DFT results

When Hg6S2TeSe3 (P1, No. 1) is calculated with PET-MAD-S 1.6 (machine-learned potential), the enthalpy of formation is -0.23 eV/atom.